crystal & method & remark & interfacial cleavage energy [J/m2] & min(W$_{sep}$, 2γ_metal) [J/m2] & θ$_{c}$ [deg] \\
\hline
RuAl(110) on V-ended V2AlC(0001) (211 MAX structure) & r²SCAN+rVV10 & this method failed its lab check & 5.27 & 5.27 & 18 \\